SnSi5 (space group P2_1/m)
functional: r²SCAN+rVV10
conventional cell volume: 265.7 Å³
number of formula units Z: 2